compound, space group, case, method, result
chalcopyrite GaAlP₂, -, calculated at 600 K, r²SCAN, median phonon MFP for thermal transport 350 nm; median group velocity of heat-carrying phonons 3.7 km s⁻¹; median τ_ph (heat carriers) 92 ps
InGaN₂, "Pmc2₁, orthorhombic", calculated at 300 K, r²SCAN, median phonon MFP for thermal transport 270 nm; median group velocity of heat-carrying phonons 3.1 km s⁻¹; median τ_ph (heat carriers) 85 ps
Rb3BP2, C2/c, at 300 K, r2SCAN+rVV10, median phonon MFP for thermal transport 17 nm; median group velocity of heat-carrying phonons 1.9 km s⁻¹; median τ_ph (heat carriers) 8.9 ps
Mg₆ZrS₈, "Fm3̄m, cubic", calculated at 300 K, r²SCAN, median phonon MFP for thermal transport 20 nm; median group velocity of heat-carrying phonons 3.3 km s⁻¹; median τ_ph (heat carriers) 5.2 ps
Ba2La2Mn4O11, Cmmm, at 300 K, r2SCAN+U, median phonon MFP for thermal transport 38 nm; median group velocity of heat-carrying phonons 3.1 km s⁻¹; median τ_ph (heat carriers) 11 ps
Ba₄GaTaO₈, "Cmmm, orthorhombic", calculated at 600 K, r²SCAN, median phonon MFP for thermal transport 14 nm; median group velocity of heat-carrying phonons 2.4 km s⁻¹; median τ_ph (heat carriers) 4.9 ps
tetragonal inverse spinel magnesium orthostannate, -, calculated at 300 K, r²SCAN, median phonon MFP for thermal transport 200 nm; median group velocity of heat-carrying phonons 4.0 km s⁻¹; median τ_ph (heat carriers) 34 ps
Mg2SnGeN4, Pmn21, at 600 K, r²SCAN, median phonon MFP for thermal transport 130 nm; median group velocity of heat-carrying phonons 3.7 km s⁻¹; median τ_ph (heat carriers) 32 ps
Al4Cr2O9, P-3c1, at 600 K, r2SCAN+U, median phonon MFP for thermal transport 30 nm; median group velocity of heat-carrying phonons 5.6 km s⁻¹; median τ_ph (heat carriers) 5.0 ps
GdY₇O₁₂, "I2₁2₁2₁, orthorhombic", calculated at 300 K, r²SCAN, median phonon MFP for thermal transport 140 nm; median group velocity of heat-carrying phonons 3.3 km s⁻¹; median τ_ph (heat carriers) 36 ps
AlCrO₃, "R3̄, rhombohedral", calculated at 300 K, r2SCAN+U, median phonon MFP for thermal transport 77 nm; median group velocity of heat-carrying phonons 5.2 km s⁻¹; median τ_ph (heat carriers) 13 ps
ZrAuIn, "F4̄3m, cubic", calculated at 600 K, r²SCAN, median phonon MFP for thermal transport 37 nm; median group velocity of heat-carrying phonons 2.2 km s⁻¹; median τ_ph (heat carriers) 14 ps
TaVO₅, "P4/n, tetragonal", calculated at 600 K, r²SCAN, median phonon MFP for thermal transport 6.9 nm; median group velocity of heat-carrying phonons 2.7 km s⁻¹; median τ_ph (heat carriers) 2.9 ps
SrNb2O6, P21/c, at 600 K, r²SCAN, median phonon MFP for thermal transport 9.6 nm; median group velocity of heat-carrying phonons 3.0 km s⁻¹; median τ_ph (heat carriers) 3.0 ps
Ag₃(AsO₄)₂, "P2₁/c, monoclinic", calculated at 300 K, r²SCAN, median phonon MFP for thermal transport 17 nm; median group velocity of heat-carrying phonons 1.9 km s⁻¹; median τ_ph (heat carriers) 8.8 ps
barium gadolinium fluoride, "C2/c, monoclinic", calculated at 300 K, r²SCAN, median phonon MFP for thermal transport 10 nm; median group velocity of heat-carrying phonons 2.2 km s⁻¹; median τ_ph (heat carriers) 4.2 ps
AgTaWO₆, "R3, rhombohedral", calculated at 300 K, r²SCAN, median phonon MFP for thermal transport 5.7 nm; median group velocity of heat-carrying phonons 2.7 km s⁻¹; median τ_ph (heat carriers) 2.4 ps
MnAlCrO4, Imma, at 600 K, r2SCAN+U, median phonon MFP for thermal transport 37 nm; median group velocity of heat-carrying phonons 4.2 km s⁻¹; median τ_ph (heat carriers) 7.7 ps
Sc2CrTeO8, Cmmm, at 300 K, r²SCAN, median phonon MFP for thermal transport 51 nm; median group velocity of heat-carrying phonons 4.1 km s⁻¹; median τ_ph (heat carriers) 11 ps
lithium tetrahydroxyborate, "Pbca, orthorhombic", calculated at 300 K, r²SCAN, median phonon MFP for thermal transport 21 nm; median group velocity of heat-carrying phonons 3.1 km s⁻¹
strontium scandate, "Cmcm, orthorhombic", calculated at 600 K, r²SCAN, median phonon MFP for thermal transport 12 nm; median group velocity of heat-carrying phonons 3.8 km s⁻¹; median τ_ph (heat carriers) 3.0 ps
BaAgP, "P6₃/mmc, hexagonal", calculated at 600 K, r2SCAN+rVV10, median phonon MFP for thermal transport 10 nm; median group velocity of heat-carrying phonons 1.9 km s⁻¹; median τ_ph (heat carriers) 5.2 ps
lithium nitridovanadate, "P4₂/nmc, tetragonal", calculated at 300 K, r²SCAN, median phonon MFP for thermal transport 13 nm; median group velocity of heat-carrying phonons 5.7 km s⁻¹; median τ_ph (heat carriers) 2.0 ps
Ag₂MgP₂S₆, "C2/c, monoclinic", calculated at 300 K, r2SCAN+rVV10, median phonon MFP for thermal transport 24 nm; median group velocity of heat-carrying phonons 2.1 km s⁻¹; median τ_ph (heat carriers) 10 ps